Computed values

According to Boltzmann equation in r2SCAN, BaPbHf2O6 (space group R3, no. 146) (temperature: 300) has a mean width of the phonons, as a share of their frequency, at 300 K by the Boltzmann equation in r2SCAN of 8.47 %.